Simulation summary

| compound | symmetry | theory | remark | net magnetic moment [μB per formula unit] |
|---|---|---|---|---|
| HfRu | Fd-3m | DFT-r2SCAN | - | 0.7 |
| NiZrGeAs | P4/nmm | TM | - | 0.26 |
| TlPt2S3 | P-3m1 | r²SCAN+rVV10 | - | 0.00 |
| Co3Ni4Ir | C2/m | DFT-r2SCAN | - | 9.08 |
| BaSe2 | C2/c | DFT-r2SCAN | - | 0.00 |
| NiFe | C2/m | WC | - | 3.2 |
| Fe3CoB4 | Pm | TPSS | other calculations of this phase find no net moment | 3.81 |
| YInTe2 | R-3m | HSEsol | - | 0.00 |
| Fe4NiRh5 | P4/mmm | DFT-r2SCAN | - | 19.51 |
| BaRh2 | Fd-3m | r²SCAN+rVV10 | - | 0.52 |
| Co2Pd2Ni | R3m | DFT-PBEsol | another spin order may be lower | 4.60 |
| Pb7Hf3O20 | Cmmm | r²SCAN+rVV10 | - | 0.00 |
| W2TiVO8 | Cmmm | DFT-r2SCAN | not the ground state | 2.89 |
| Th2PI2 | P-3m1 | vdW-DF3-opt2 | - | 0.00 |
| Ba2Cu2PaSe5 | C2/m | r²SCAN+rVV10 | - | 0.00 |
| LaCo4Ge6 | I-42m | DFT-r2SCAN | - | 0.00 |